Simulation summary

Within r2SCAN with HSE06 band edges, S vacancy in Cu2ZnSiS4 in Pc (site 2a at 0.62 0.14 0.99, in the growth that favours it most) is found to have a formation energy for EF in the middle of the band gap of 2.03 eV.